Computed values

CaSiO4H2 [Cc, no. 9] was studied in r2SCAN+rVV10, where its unit cell volume (Z = 4) equals 308.5 Å³.
Within r2SCAN+U, NpAgCsCl6 [Imma, no. 74] is found to have a unit cell volume of 1293 Å³ and a number of formula units Z of 4.
2H-SiGe was studied in DFT (PBE), where its unit cell volume equals 88.41 Å³ and its number of atoms in the cell equals 4.
K2S3 [Cmc21, no. 36] was studied in PET-MAD-S 1.6 (machine-learned potential), where its unit cell volume equals 544.8 Å³, its number of atoms in the cell equals 20 and its volume per atom equals 27.24 Å³.